- RbGdTe$_{4}$ [P4/nbm, #125]: PBE unit cell volume 441.7 Å³, number of atoms in the cell 12
- CePdAs [P6$_{3}$/mmc, #194]: PET-OMat-S (machine-learned potential) unit-cell volume (6 atoms) 129.2 Å³
- Mg2Pd2In3 [C2/m]: r2SCAN unit cell volume 284.1 Å³, number of atoms in the cell 14, volume per atom 20.30 Å³
- C3H20N4S10 [Fmm2]: SevenNet-l3i5+D3(BJ) (machine-learned potential) cell volume V (148 atoms) 1899 Å³, volume per atom 12.83 Å³
- Ti$_{2}$Te [C2/m, #12]: PET-OMat-S (machine-learned potential) unit-cell volume 496.7 Å³, number of formula units Z 8
- ordered AlW$_{0.5}$Mo$_{1.5}$ [P2/m, #10]: SevenNet-0 (machine-learned potential) volume of the unit cell 94.58 Å³, number of atoms in the cell 6, volume per atom 15.76 Å³
- SrV$_{3}$O$_{7}$ [Pmmn, #59]: PBE+U conventional cell volume 322.3 Å³, number of atoms in the cell 22, volume per atom 14.65 Å³
- Y$_{3}$AlO$_{6}$ [Cmc2$_{1}$, #36]: r2SCAN unit-cell volume (Z = 4) 522.4 Å³, volume per atom 13.06 Å³